Simulation summary

formula & symmetry & system & functional & remark & result \\
\hline
BO & I-42d & - & DFT-r2SCAN & - & ω_max(Γ) without LO-TO splitting 1457 cm-1 \\
Bi2AlO5 & P1 & - & r²SCAN+rVV10 & - & enthalpy of formation -1.9 eV atom⁻¹ \\
Ca5Si3C3 & C2 & - & a learned potential, on a structure that the potential relaxed and DFT didn't & - & MLIP-relaxed volume (no DFT relaxation) 21.23 A^3/atom; formation energy from a machine-learning potential on its own relaxed structure without DFT relaxation -0.126 eV atom⁻¹; MLIP energy above competing phases (MLIP-relaxed structure, no DFT relaxation) 276 meV/atom \\
(210)-oriented Nb3W surface & Fm-3m & - & DFT-r2SCAN & - & specific surface energy 2.8 J m-2 \\
Ca3TeO6 & P21/c & O vacancy, site 4e at 0.17 0.18 0.45 & DFT-HSE06 & further charges may be stable & (+2/0) thermodynamic transition level above the valence band edge 2.49 eV; (+2/0) thermodynamic transition level below the conduction band edge 2.96 eV \\
RhCuZnGa & Pmmm & - & DFT-r2SCAN & - & shear modulus μ 40.8 GPa; Young's modulus (Y) 113 GPa; transverse contraction ratio 0.39; calculated density 9.53 g/cm3; bulk modulus of elasticity 167 GPa; elastic anisotropy (universal index) 9.5 \\
Mg8Pb & I4/mmm & - & DFT-r2SCAN & - & shear modulus μ 20 GPa; Young's modulus (Y) 52 GPa \\
Zr3Ni8In & R3m & - & DFT-r2SCAN & - & bulk resistivity times mean free path along the axis where the product is largest 18.7 ×10⁻¹⁶ Ω m²; current spin polarization 27 % \\
ScTeSe4 & C2/m & - & rev-vdW-DF2 & - & calculated density 5.23 g/cm3; formation energy with respect to competing phases 103 meV/atom; density of states at the Fermi energy 0.49 per eV per atom \\
tantalum nitride (11-20) [P-62m] grown on rhombohedral germanium telluride (11-20) & - & - & r²SCAN+rVV10 & - & shortest interatomic distance across the interface 2.03 Å \\
Sn4Si3Ge5 & Cm & Ga substituting for Sn (site 2 of 4), 6.25% Ga & BEEF-vdW & - & density of states N(E) averaged over approximately EF ± 0.4 eV 0.106 states/eV per atom \\
Na2Ni(CN)4·3H2O & P-1 & - & r²SCAN+rVV10 & - & bulk-to-shear modulus ratio 3.08; vl 4.34 km/s; transverse wave speed cT 2.06 km/s; Debye velocity 2.32 km/s; Debye temperature θD 306 K; lower limit of lattice thermal conductivity 0.92 W/(m·K) \\